* KBr (110) [Fm-3m]/ZnSnSb2 (110) [I-42d] stack, lattice match 2: r2SCAN+rVV10 interfacial work of separation 0.441 J/m², shortest distance across the interface 2.89 angstrom, interface dipole Δ -1.45 eV
* Ca2PtGe (P21/m): r²SCAN maximum ρλ over the transport axes 142 ×10⁻¹⁶ Ω m²
* orthorhombic As2InK2Na (Ibam, #72), electrons in the conduction band: r2SCAN+SOC highest power factor normalised by the relaxation time at 300 K with a Seebeck coefficient of magnitude no less than 100 microvolts per K 1.6 ×10¹⁰ W/(m K² s), highest power factor normalised by the relaxation time at 600 K with a Seebeck coefficient of magnitude no less than 100 microvolts per K 28 ×10¹⁰ W/(m K² s)
* monoclinic Cu3O18Sc2Se6 (P2_1/c, #14): r²SCAN formation enthalpy -1.34 eV per atom